DFT results

Task: estimate the r²SCAN+rVV10 result for PSe [P21/c, #14].
Answer: square root of the per-axis mean-square displacement (MSD) of P at 298 K 0.163 Å and square root of the per-axis mean-square displacement (MSD) of Se at 298 K 0.172 Å

Q: What does DFT-r2SCAN give for CuIn4SnS8 [R3m]?
A: The square root of the per-axis mean-square displacement (MSD) of Cu at 298 K is 0.137 Å, the square root of the per-axis mean-square displacement (MSD) of In at 298 K is 0.107 Å, the square root of the per-axis mean-square displacement (MSD) of Sn at 298 K is 0.107 Å and the square root of the per-axis mean-square displacement (MSD) of S at 298 K is 0.102 Å.

Q: What does DFT-r2SCAN give for CaLa2PdO6 [P21/c, #14]?
A: The square root of the per-axis mean-square displacement (MSD) of Ca at 298 K is 0.072 Å, the square root of the per-axis mean-square displacement (MSD) of La at 298 K is 0.077 Å, the square root of the per-axis mean-square displacement (MSD) of Pd at 298 K is 0.056 Å and the square root of the per-axis mean-square displacement (MSD) of O at 298 K is 0.091 Å.

Task: estimate the r²SCAN+rVV10 result for Ba2YS3 [C2/m, #12].
Answer: square root of the per-axis mean-square displacement (MSD) of Ba at 298 K 0.094 Å, square root of the per-axis mean-square displacement (MSD) of Y at 298 K 0.090 Å and square root of the per-axis mean-square displacement (MSD) of S at 298 K 0.093 Å

Task: estimate the DFT-r2SCAN result for Ca2Mg2GeSi [P4mm].
Answer: square root of the per-axis mean-square displacement (MSD) of Ca at 298 K 0.108 Å, square root of the per-axis mean-square displacement (MSD) of Mg at 298 K 0.096 Å, square root of the per-axis mean-square displacement (MSD) of Ge at 298 K 0.092 Å and square root of the per-axis mean-square displacement (MSD) of Si at 298 K 0.092 Å

Q: What does DFT-r2SCAN give for Sn2ClF3 [P213, #198]?
A: The square root of the per-axis mean-square displacement (MSD) of Sn at 298 K is 0.153 Å, the square root of the per-axis mean-square displacement (MSD) of Cl at 298 K is 0.184 Å and the square root of the per-axis mean-square displacement (MSD) of F at 298 K is 0.154 Å.

Q: What does r²SCAN+rVV10 give for LaAgSb2 [P4/nmm, #129]?
A: The square root of the per-axis mean-square displacement (MSD) of La at 298 K is 0.083 Å, the square root of the per-axis mean-square displacement (MSD) of Ag at 298 K is 0.114 Å and the square root of the per-axis mean-square displacement (MSD) of Sb at 298 K is 0.093 Å.

Q: What does DFT-r2SCAN give for La2N2Se [C2/c, #15]?
A: The square root of the per-axis mean-square displacement (MSD) of La at 298 K is 0.078 Å, the square root of the per-axis mean-square displacement (MSD) of N at 298 K is 0.088 Å and the square root of the per-axis mean-square displacement (MSD) of Se at 298 K is 0.083 Å.